DFT results

P-6m2 InSe (0001)/P63/mmc ScAl3C3 (0001) junction by r²SCAN+rVV10 → work of separation W_sep 0.87 J m-2, shortest film–substrate distance 2.97 Å
I4/mmm Mn2Au(001) on Pmn21 Ag3PS4(110) by r²SCAN+rVV10 (remark: this method failed a lab check: work of separation) → work of separation W_sep 2.62 J m-2
R3c LiNbO3 (11-20)/Pnnm CaCl2 (100) junction by r²SCAN+rVV10 → work of separation W_sep 0.948 J m-2, shortest film–substrate distance 2.27 Å, interface dipole (ID) -1.66 eV
I4/mmm WSi2(001) on P63cm GdInO3(10-10) by r²SCAN+rVV10 (remark: this method failed a lab check: work of separation) → work of separation W_sep 2.09 J m-2